Formula; Symmetry; Theory; Remark; Total-energy difference E − E(ordered P312) [meV per atom]
SrRuTeO6; P-31c; PBEsol+SOC; doubtful: it includes the strain energy of another functional's geometry; -0.005